DFT results

Crystal  Symmetry  System  Theory  Remark  low-frequency dielectric constant  lab value
NbVO5  Ama2  under biaxial strain of +3.6% in the (001) plane  DFT (PBEsol)  -  13  -
sphalerite (zinc monosulfide)  -  applied [110]–[001] shear of +6.75%  DFT (r2SCAN)  -  9  unstrained ZnS (β, F-43m): static permittivity 8.3
Y2MgPtO6  P2_1/c  -  DFT (r2SCAN)  -  15  -
Cs2SiP2  Ibam  -  DFT (PBEsol)  -  10  -
RbLiGeF6  P312  at the lattice parameters of CsLiGeF6  DFT (PBEsol)  -  7  -
CuGa(SO4)2  C2/m  -  DFT (r2SCAN)  -  7  -
BaCaPdO4  P2/m  -  DFT-LDA  doubtful  13  -
SrBeAsH  P3m1  -  DFT (PBEsol)  -  14  -
KNd(SO4)2  P-1  -  DFT (r2SCAN)  -  8  -
CsVOBrCl3  P1  +2% biaxial strain parallel to (100), zero out-of-plane strain  DFT (PBEsol)  doubtful  8  -
K3RbBeAs2  R3m  -  DFT (PBEsol)  doubtful  9  -
alpha-quartz germanium(IV) oxide  P3_121  under biaxial strain of +3% in the (0001) plane  SG4  -  6  unstrained GeO2 (phase not stated): static permittivity 7.44 (in the basal plane, 298 K, infrared)
Ga2Al2PAs3  Fmm2  -  DFT (r2SCAN)  -  11  -
ZrSnSe2S2  C2  1 + 1 superlattice  DFT (PBEsol)  doubtful  12  -
Zn2(BO3)(OH)  P2_1  -  DFT (r2SCAN)  -  6  -
AlSbO4  P3121  -  r²SCAN+D4  -  6  AlSbO4 (P42/mnm): static permittivity 6.3 (ceramic, at 4 GHz)
LaMoO4  Cmcm  -  r²SCAN+U and HSE06  -  17  -
La3Al5O12  Ia-3d  -  DFT (r2SCAN)  -  12  -
Nd2CoPtO6  P2_1/c  -  r²SCAN+U and HSE06  -  15  -
TlEr2Cu3S5  Cmcm  -  DFT (r2SCAN)  -  19  -
chalcopyrite CuBSe2  -  -  DFT (r2SCAN)  -  10  -